DFT results

Crystal	Symmetry	Theory	States at the Fermi level [per eV per atom]
YPd14Sb	P4/mmm, No. 123	r2SCAN	0.99
Ta4Mn5Al	P4/mmm, No. 123	r2SCAN	0.28
BaRh2	Fd-3m	r2SCAN	0.81
MgPdAg14	Amm2, No. 38	r2SCAN	0.21
Ba3PtZn3	C2/m, No. 12	r2SCAN	0.59
Ba5Si2Te	I4/mcm, No. 140	r2SCAN	0.64
IrGa2Al6	P-62m, No. 189	r2SCAN	0.26
NaYCu2P2	P-3m1, No. 164	r2SCAN	0.12
Sr2Bi4Sb	Fmmm	r2SCAN+rVV10	0.52
Zn2Ga3Al6	R-3m	r2SCAN	0.34
ScIrPtZn	Pmmm, No. 47	r2SCAN	0.18
LaMgAg2Al	I-4m2, No. 119	r2SCAN	0.83
Sc6CoNi5	Cmmm, No. 65	r2SCAN	0.52
Cu3Nb(PO4)4	Pm, No. 6	r2SCAN	0.087
SrMgRhSn2	P4/nmm, No. 129	r2SCAN	0.43
SrRh2Zn3	P6/mmm, No. 191	r2SCAN	0.22
EuPdSi3	I4mm, No. 107	r2SCAN	0.45
TbCoC2	Amm2, No. 38	r2SCAN	0.33
FeNi3Al4	P4/mmm, No. 123	r2SCAN	0.41
Y4CPS2	P2/m, No. 10	r2SCAN	0.20
Gd3MnB7	Cmcm, No. 63	r2SCAN	0.26
ThAl2	P6/mmm	r2SCAN	0.15
Ba2NiPt4Ge3	P-4m2, No. 115	r2SCAN	0.53
BaPdAuBi2	P2_1/m, No. 11	r2SCAN+rVV10	0.41
Sc3Co2Si4	C2/m	r2SCAN	0.54
TiTa2W	Fm-3m	r2SCAN	1.10
MoCr2B4	Immm, No. 71	r2SCAN	0.33
U2Ga3Al	P63/mmc	r2SCAN	0.42
Ba4AuZn	P4/mmm, No. 123	r2SCAN+rVV10	0.93
Mg4Ag5In	P4/mmm, No. 123	r2SCAN	0.27
Ca2Y4Sb3N2	I4/mmm, No. 139	r2SCAN+rVV10	0.25
CaAl5	P6/mmm	r2SCAN	0.36